Simulation summary

r²SCAN run on tetragonal Au3 Mg4 Ni1 [#123] finished: field gradient Vzz (Ni) = 0.30 ×10²¹ V/m², field gradient's asymmetry (Ni) = 0.00, quadrupole coupling size (Ni) = 1.16 MHz, highest NQR line (Ni) = 0.580 MHz
r²SCAN run on hexagonal Ge3 Mn5 [#193] finished: field gradient Vzz (Ge) = 8.40 ×10²¹ V/m², field gradient's asymmetry (Ge) = 0.64, quadrupole coupling size (Ge) = 39.8 MHz, highest NQR line (Ge) = 6.41 MHz
r²SCAN run on rhombohedral Bi1 N1 Ti6 [#166] finished: field gradient Vzz (Ti) = -4.61 ×10²¹ V/m², field gradient's asymmetry (Ti) = 0.95, quadrupole coupling size (Ti) = 27.5 MHz, highest NQR line (Ti) = 5.32 MHz, field gradient Vzz (Bi) = 19.7 ×10²¹ V/m², field gradient's asymmetry (Bi) = 0.00
r2SCAN+rVV10 run on cubic Bi3 Pd1 [#204] finished: field gradient Vzz (Bi) = -14.4 ×10²¹ V/m², field gradient's asymmetry (Bi) = 0.78, quadrupole coupling size (Bi) = 147 MHz, highest NQR line (Bi) = 23.2 MHz
r2SCAN+rVV10 run on monoclinic Ce1 K2 Te4 Y1 [#10] finished: field gradient Vzz (Y) = 0.52 ×10²¹ V/m², field gradient's asymmetry (Y) = 0.36
r2SCAN+rVV10 run on rhombohedral Bi1 Cl8 K1 Zn2 [#148] finished: field gradient Vzz (K) = 0.53 ×10²¹ V/m², field gradient's asymmetry (K) = 0.00, quadrupole coupling size (K) = 0.775 MHz, highest NQR line (K) = 0.388 MHz, field gradient Vzz (Bi) = -1.20 ×10²¹ V/m², field gradient's asymmetry (Bi) = 0.00
r²SCAN run on monoclinic Ag2 Si1 Sr8 [#8] finished: field gradient Vzz (Ag) = -6.81 ×10²¹ V/m², field gradient's asymmetry (Ag) = 0.91, field gradient Vzz (Si) = 1.03 ×10²¹ V/m², field gradient's asymmetry (Si) = 0.37
r2SCAN+rVV10 run on Ba3Sr3As4P2 [P-62m] finished: field gradient Vzz (P) = 10.0 ×10²¹ V/m², field gradient's asymmetry (P) = 0.00